With r²SCAN+rVV10, we obtain for Cu2(CO3)Br2 [C2] a largest altermagnetic splitting between spin-up and spin-down bands of 0.38 eV, an average AM spin splitting of 0.084 eV and an altermagnetic (AM) stabilisation energy ΔE = min(E_non-AM) − min(EAM) of 1.5 meV per magnetic atom.